Computed values

r2SCAN gives Y$_{4}$N$_{3}$ in R-3m a volume of 17 Å³ per atom. r²SCAN+rVV10 predicts that SnSiO3 in R-3 has a layer electron affinity of 1.90 eV, a layer thickness between outermost nuclei of 4.38 Å, a layer strain when freed of 0.0 %, a layer spacing in the crystal of 6.99 Å and a shortest contact between layers of 3.76 Å. r2SCAN predicts that BaPo in Fm-3m has a density of 6.16 g/cm³, an energy above competing phases of -281 meV/atom and a cohesive energy of 3.99 eV/atom. In experiments on it, the density is 6.3 g/cm³ (halite type). r2SCAN predicts that Zr$_{8}$AgAl$_{2}$Pb$_{4}$N$_{4}$ in Pm has a density of 8.04 g/cm³, an energy above competing phases of 101 meV/atom, a cohesive energy of 5.45 eV/atom and a states at Fermi level of 0.30 per eV per atom. HSEsol gives the (110) surface plane of Sc$_{3}$Zn$_{2}$Ga in P4/mmm (4.7 Å thick film) a calculated band gap of 0.0 eV. HSE06+SOC predicts that hole carriers in MgCdGe$_{2}$As$_{4}$ in I-4 has a Seebeck coefficient at 900 K (doping 1e+18 per cm³) of 630 μV/K, a Seebeck coefficient at 900 K (doping 1e+19 per cm³) of 435 μV/K, a Seebeck coefficient at 900 K (doping 1e+20 per cm³) of 254 μV/K and a Seebeck coefficient at 900 K (doping 1e+21 per cm³) of 112 μV/K. r2SCAN gives Hf$_{12}$TiAl$_{3}$ in P4/mmm an interband ε2 (3 eV) of 13 and an interband ε2 (5 eV) of 7.9. PET-MAD-S 1.6 (machine-learned potential) gives a neutral Se self-interstitial in ZrTi$_{4}$Se$_{10}$ in P-3m1 (45 atoms per supercell, pure elements as reference) (remark: doubtful: it includes the strain energy of another functional's geometry) a defect formation energy of 1.9 eV. r²SCAN with HSE06 band edges gives a Ge self-interstitial in orthorhombic zinc germanium dinitride in Pna2$_{1}$ (equilibrated with the crystal's decomposition phases) (remark: further charges may be stable) a formation energy with Fermi level at valence band top (charge +2) of 3.43 eV, a formation energy with Fermi level at valence band top (charge +1) of 5.81 eV, a formation energy with Fermi level at valence band top (charge 0) of 8.24 eV and a formation energy with Fermi level at valence band top (charge -1) of 11.38 eV. r2SCAN gives a Ga substitutional on Ge in kesterite Ag$_{2}$ZnGeSe$_{4}$ (site fraction 1/5) a lattice constant a of 5.994 Å, a lattice constant c of 11.02 Å, a mean distance from the doped site to its 4 nearest neighbours of 2.413 Å and a change in volume per atom of -0.290 %. r2SCAN predicts that ErNbSi in P4/nmm has an energy of the cheapest swap of two unlike atoms of 2.30 eV. r2SCAN predicts that Ag$_{2}$GaSbS$_{4}$ in Pmn2$_{1}$ has a field gradient Vzz (Ag) of 4.69 ×10²¹ V/m², a field gradient's asymmetry (Ag) of 0.76, a field gradient Vzz (Ga) of -4.13 ×10²¹ V/m², a field gradient's asymmetry (Ga) of 0.68, a quadrupole coupling size (Ga) of 17.1 MHz and a highest NQR line (Ga) of 9.18 MHz.